First-principles data

formula  space group  method  lowest optical phonon at the zone centre (negative if imaginary) [cm⁻¹]  mean linear thermal expansion coefficient at 300 K [10⁻⁶/K]  mean Grüneisen parameter at 300 K  heat capacity at constant pressure at 300 K [J/(mol K)]  entropy at 298.15 K [J/(mol K)]
Heusler TiRu<sub>2</sub>Al  No. 225  PET-OMAD-S (machine-learned potential)  213.5  7.865  1.745  91.20  103.56
CuAu-ordered AlGaAs2  P-4m2  PBEsol  83.26  4.875  0.627  90.92  121.96